With r2SCAN, we obtain for Cu1 Rh1 Ta2 in P4mm a distance to the convex hull of 67 meV/atom, an energy of cohesion of 6.56 eV per atom, a Fermi-level density of states of 0.60 per eV per atom, a band-structure Sommerfeld coefficient γ<sub>band</sub> of 5.60 mJ/(mol K²), a mass density of 14.24 g/cm³ and a heat of formation with spin-orbit effects included of -0.257 eV per atom.